Calculated properties

[r²SCAN] LaNi5P2 (Immm): closest Ni–P contact distance = 2.15 Å, closest La–P contact distance = 3.02 Å
[r²SCAN] CeRuH5 (Immm): closest Ru–H contact distance = 1.69 Å, closest Ce–H contact distance = 2.50 Å
[r2SCAN+U] Ca3LaMn2Ir2O12 (P1): closest Mn–O contact distance = 1.92 Å, closest Ir–O contact distance = 1.96 Å, closest Ca–O contact distance = 2.32 Å, closest La–O contact distance = 2.38 Å
[r2SCAN+U] copper oxychloride (Cu2(OH)3Cl) (Pnma): closest O–H contact distance = 0.97 Å, closest Cu–O contact distance = 1.94 Å, closest H–Cl contact distance = 2.10 Å